DFT results

Task: estimate the rVV10 result for ZrSe₂Cl₂ (space group P1̄).
Answer: unit cell volume 258.1 Å³, number of atoms in the cell 10 and volume per atom 25.81 Å³

Task: estimate the PET-OMat-S (machine-learned potential) result for Pb5GeSe6 (space group P-62m).
Answer: unit cell volume 347.6 Å³ and number of formula units Z 1

Q: What does PET-MAD-S 1.6 (machine-learned potential) give for klockmannite CuSe (space group P63/mmc)?
A: The unit cell volume (12 atoms) is 239.2 Å³.

Task: estimate the WC result for Hf₂VC₃ (space group I4/mmm).
Answer: unit cell volume 135.2 Å³ and number of formula units Z 2

Q: What does DFT-LDA give for tetradymite-type Sb₂SeTe₂ (space group R3̄m)?
A: The unit cell volume (hexagonal axes) is 430.8 Å³ and the number of formula units Z is 3.

Task: estimate the HSE06+D3(BJ) result for Cu₂Bi₂O₂SSe (space group P4mm).
Answer: unit cell volume (8 atoms) 126.6 Å³ and volume per atom 15.82 Å³

Q: What does GGA-PBEsol give for SnSi₅N₈ (space group Pm)?
A: The unit cell volume (14 atoms) is 158.7 Å³.

Q: What does r2SCAN+rVV10 give for CdSnSb₂ (space group I4̄2d)?
A: The unit cell volume (16 atoms) is 550.4 Å³.

Task: estimate the r2SCAN meta-GGA result for Ru₂Ni (space group Cmcm).
Answer: unit cell volume 150.1 Å³ and number of formula units Z 4

Q: What does HSE06 hybrid DFT give for CaGaAsO (space group P63mc)?
A: The unit cell volume (Z = 2) is 152.4 Å³.

Q: What does EAM (force field) give for TaW₂Mo (space group Immm)?
A: The unit cell volume is 130.4 Å³ and the number of formula units Z is 2.

Q: What does MACE-MPA-0 (machine-learned potential) give for WRuNi₂ (space group P4/mmm)?
A: The unit cell volume (Z = 1) is 50.93 Å³.